DFT results

Crystal & Space group & Case & Method & Result \\
\hline
NiZnGa & Amm2 & - & r²SCAN & Ga 4p electron count per atom (filled states) 2.6; barycentre of the filled part of the Ga 4p band referenced to the Fermi energy -3.79 eV \\
AsTeCl & R3m & - & r2SCAN+rVV10 & density 4.87 g/cm^3; energy relative to competing phases 2 meV per atom; cohesive energy per atom 2.70 eV per atom \\
Ca4SiN4 & P2_1/c & - & r²SCAN & stiffness matrix element C44 28.8 GPa; stiffness matrix element C55 63.0 GPa; stiffness matrix element C66 64.8 GPa; stiffness matrix element C15 5.7 GPa; stiffness matrix element C25 13.8 GPa; stiffness matrix element C35 8.6 GPa \\
CsRb2CdH5 & I4/mcm & Cd on the Rb site, μi fixed by the host's decomposition phases & r2SCAN with HSE06 band edges & ΔHf (EF = E_VBM + Eg/2) 1.31 eV \\